DFT results

Task: estimate the r2SCAN+rVV10 result for Rb2NpS4 in I4/mmm.
Answer: cell volume (14 atoms) 429.2 Å³

Task: estimate the r2SCAN+U result for KFe3O5 in R3.
Answer: cell volume (hexagonal axes) 1686 Å³ and number of formula units Z 12

Q: What does r²SCAN give for ZrWAl6 in P4/mmm?
A: The cell volume V is 128.1 Å³, the number of formula units Z is 1 and the volume per atom is 16.01 Å³.

Q: What does MACE-MPA-0 (machine-learned potential) give for Ti3Mo2 in R-3m?
A: The volume of the conventional unit cell (hexagonal axes, Z = 3) is 242.7 Å³.

Task: estimate the r²SCAN result for K5CuO4 in C2/m.
Answer: unit cell volume (20 atoms) 381.7 Å³ and volume per atom 19.08 Å³

Task: estimate the GGA-PBEsol result for FeGa2 in Fddd.
Answer: unit cell volume (24 atoms) 305.4 Å³

Q: What does PET-OMat-S (machine-learned potential) give for SnPb4SeTe4 in C2/m?
A: The unit cell volume (Z = 2) is 676.0 Å³.

Q: What does GGA-PBE give for ordered Hf0.25Ti0.75O2 in P1?
A: The unit-cell volume is 148.4 Å³, the number of atoms in the cell is 12 and the volume per atom is 12.37 Å³.

Task: estimate the GGA-PBEsol result for Hf2Nb3RuN6 in Amm2.
Answer: volume of the unit cell 259.7 Å³ and number of atoms in the cell 24

Task: estimate the r²SCAN result for CaTiMoO5 in Pmn2_1.
Answer: unit cell volume 210.7 Å³ and number of atoms in the cell 16

Task: estimate the PET-OMat-S (machine-learned potential) result for AgAlO2 in P6_3/mmc.
Answer: cell volume V 90.88 Å³ and number of atoms in the cell 8

Q: What does GGA-PBE give for cubic diamond (C)?
A: The unit cell volume (8 atoms) is 46.45 Å³ and the volume per atom is 5.806 Å³.

Task: estimate the revTPSS result for Cs2SrF4 in I4/mmm.
Answer: volume of the conventional unit cell 343.0 Å³ and number of atoms in the cell 14

Q: What does CHGNet 0.3.0 (machine-learned potential) give for MgMoF6 in P-31c?
A: The unit-cell volume (16 atoms) is 221.6 Å³.

Task: estimate the GGA-PBEsol result for Sc5MgOs4 in P4/m.
Answer: cell volume V 169.6 Å³ and number of atoms in the cell 10

Task: estimate the MEAM (force field) result for CoPt2 in I4/mmm.
Answer: cell volume (6 atoms) 84.18 Å³ and volume per atom 14.03 Å³